Computed values

Calculations on WCoRu2 (P4/mmm, #123) with r2SCAN yield an E_f of 0.05 eV atom⁻¹.
Calculations on BaMn2O4 (I41/a, #88) with r2SCANh yield a volume of 13.7 Å³ per atom.
Calculations on conduction-band electrons in Si2BP (I-42d, #122) with r2SCAN + SOC (remark: The undoped crystal's own electrons and holes change the coefficient by 10 μV/K or more up to 10¹⁸ per cm³ at 600 K and up to 10¹⁹ at 900 K, and the second set's often at heavier doping and lower temperature too. Those values hang on the gap, and on giving electrons and holes the same relaxation time. r2SCAN usually makes a gap too narrow. HSE06 gives these bands a gap of 0.93 eV) yield a thermopower at 900 K for a doping level of 1e+18 cm⁻³ of -58 μV K⁻¹, a thermopower at 900 K for a doping level of 1e+19 cm⁻³ of -319 μV K⁻¹, a thermopower at 900 K for a doping level of 1e+20 cm⁻³ of -225 μV K⁻¹ and a thermopower at 900 K for a doping level of 1e+21 cm⁻³ of -80 μV K⁻¹.
Calculations on amorphous BaTiO3 on InP with r2SCAN with hybrid band edges (remark: a learned potential made the glass; this method failed its lab check) yield a ΔE_c (BaTiO3 relative to InP) of 2.608 eV and a ΔE_v (hole barrier) of 1.951 eV.
With r2SCAN, we obtain for MgHgO2 (R-3m) (at 600 K) a κ_ph ∥ a of 8.1 W/(m K), a b-axis lattice thermal conductivity of 8.1 W/(m K) and a κ_ph ∥ c of 13 W/(m K).
Calculations on Y4GeSe2S (P2/m, #10) with r2SCAN yield a barycentre of the filled part of the Se 4p band referenced to the Fermi energy of -4.83 eV, a S 3p PDOS per atom integrated over occupied states of 4.7 and a barycentre of the filled part of the S 3p band referenced to the Fermi energy of -5.35 eV.
With HISS, we obtain for Y2Mn3RuSi4 (C222) (remark: doubtful) a ΔE_mix vs. I4/mmm YMn2Si2 and I4/mmm YRu2Si2 of 17.33 meV atom⁻¹.
With r2SCAN, we obtain for InGa2N3 (Cc, #9) (600 K) a lattice contribution to the thermal conductivity of 27 W/(m K), a lattice contribution to thermal conductivity in the isotopically pure limit of 28 W/(m K), a lattice thermal conductivity at a crystallite size of 100 nm of 14 W/(m K), a phonon thermal diffusivity D_ph of 9.2 mm²/s, an isochoric heat capacity Cv of 3.00 MJ/(m³ K) and a heat-capacity-weighted anharmonic phonon linewidth as a percentage of frequency of 0.63.
With HSE06 + SOC, we obtain for conduction-band electrons in bismuth tantalate (P-1, #2) a maximum PF/τ at 300 K of 11 ×10¹⁰ W/(m K² s), a maximum PF/τ at 600 K of 16 ×10¹⁰ W/(m K² s) and a maximum PF/τ at 900 K of 17 ×10¹⁰ W/(m K² s).
With r2SCAN+rVV10, we obtain for LiZnPSe4 (I-4, #82) a band gap pressure coefficient of -62.7 meV/GPa, a calculated slope of E_g versus the natural logarithm of volume of 1.86 eV, a calculated hydrostatic deformation potential of the lowest direct gap (dE/d ln V) of 1.12 eV and a modulus of hydrostatic compression of 29.6 GPa.
Calculations on NbSe3 (P21/m) with r2SCAN+D4 yield a C33 of 86.3 GPa, a C44 of 32.6 GPa and a C66 of 16.2 GPa.
Calculations on a substitutional magnesium impurity at the zinc site in WZn6 (Fm-3m, #225) (1 out of 24) with PBEsol yield an average DOS within approximately ±0.4 eV of the Fermi level of 0.561 states/eV per atom.
Calculations on LiMg2RuH7 (P63/mmc, #194) with r2SCAN yield an average Bader charge of Li of 0.90 e, an average Bader charge of Mg of 1.69 e, an average Bader charge of Ru of -0.37 e and an average Bader charge of H of -0.56 e.
Calculations on boron nitride (F-43m, #216) (partner: Ag(001)) with r2SCAN+rVV10 yield an adhesion energy per unit area on Ag(001) calculated with r2SCAN+rVV10 of 0.60 J/m^2, a r2SCAN+rVV10 wetting ratio with Ag(001) of 0.23 and a γ_int with Ag(001) (r²SCAN+rVV10) of 3.99 J/m^2.
Calculations on Dy2Pd2Ga (Immm, #71) with r2SCAN with the coupling to phonons yield a γ (r2SCAN) of 9.37 mJ/(mol K²).
With r2SCAN, we obtain for HfTiNi2Cu2Ga2 (P-4m2, #115) a magnitude of the Ti quadrupole coupling constant of 5.48 MHz, a Ti NQR frequency ν_NQR (highest line) of 1.18 MHz, a Ni-site V_zz of 0.77 ×10²¹ V/m², an electric field gradient asymmetry η at the nickel nucleus of 0.83, a magnitude of the Ni quadrupole coupling constant of 3.00 MHz and a Ni NQR frequency ν_NQR (highest line) of 1.67 MHz.
With r2SCAN, we obtain for YTc2 (Fd-3m, #227) a mean formation energy of a set of vacancies of 2.53 eV.
With r2SCAN+rVV10, we obtain for yttrium tantalate (I41/amd, #141) a volumetric mass density of 6.38 g/cm³, an energy relative to the most stable decomposition products of 168 meV atom⁻¹ and a cohesive energy E_c of 7.46 eV atom⁻¹. Experiment gives YTaO4 (phase not stated) a density of 7.5 g/cm³ (Nb-activated phosphor).
Calculations on F-43m ScNiSb(110) on P-4m2 AlInAs2(100) [zincblende (110)] with r2SCAN+rVV10 yield an ideal work of separation of 2.10 J/m^2, a shortest nearest-neighbor distance across the interface of 2.43 Å and an interface dipole potential step ΔV of -0.18 eV.
With r2SCAN, we obtain for Ba2Zn2B6O13(001) (P-1, #2) (Zn-terminated, with 2 O beneath) an E_surf of 0.45 J/m^2.
With PBEsol, we obtain for KCoO2 (P63/mmc, #194) a lowest optical-branch frequency at the BZ center (negative for an imaginary mode) of 82.96 1/cm.
With r2SCAN, we obtain for crystalline Mo3TaN4 deposited on a-HfSiO4, with 7 O/nm² at the interface (remark: a learned potential made the glass; this method failed its lab check) a WF_eff of 5.806 eV.
With r2SCAN, we obtain for CaCu3P2 (C2/m, #12) a C11 of 184 GPa, a C12 of 62.4 GPa, a C13 of 71.7 GPa, a C22 of 181 GPa, a C23 of 56.3 GPa and a C33 of 164 GPa.
Calculations on Sr2Co2As2N (C2/m) with r2SCAN yield a largest spin magnetic moment in an atom-centered sphere of 1.50 Bohr magnetons.